Q: What does HSE06 give for Rb4Te3Se [Pm] (+1.5% biaxial strain in the (001) plane)?
A: The effective mass of electrons is 0.73 m₀.

Task: estimate the r²SCAN with HSE06 band edges result for a N atom occupying an O lattice site in NaCa2IO6 [P2_1/c] (Wyckoff 4e, x = 0.18, y = 0.17, z = 0.45).
Answer: emission linewidth at 300 K for hole capture by the -1 charge state 0.69 eV